Crystal  Space group  System  Method  Remark  Result
ordered Na$_{0.5}$Li$_{0.5}$N$_{3}$  P2/m, #10  -  RPA@r2SCAN  -  ΔE$_{mix}$ vs. C2/m LiN$_{3}$ and C2/m NaN$_{3}$ 20.64 meV atom⁻¹
ordered Hf$_{0.5}$Zr$_{0.5}$O$_{2}$  Pc, #7  substitutional Si impurity at the Hf site adjacent to a substitutional La impurity at the Hf site, an ordered alloy  PBE0  the host may rearrange around La_Hf–Si_Hf(+1)  binding energy E$_{b}$ (> 0 is attractive) for (La$_\text{Hf}$-Si$_\text{Hf}$)$^{1+}$ from La$_\text{Hf}^{0}$ + Si$_\text{Hf}^{1+}$ 0.58 eV
ZrK$_{2}$Rb$_{2}$Po$_{4}$  P$\bar{4}$, #81  -  r2SCAN  -  formation enthalpy -1.02 eV per atom
SnIn$_{6}$Ba  P4/mmm, #123  -  r2SCAN  -  cell volume per atom 30.3 Å³/atom